Simulation summary

According to PET-OMAD-S (machine-learned potential), GeSi5 (space group P3m1, no. 156) has a S_298.15 of 133.44 J/(mol K).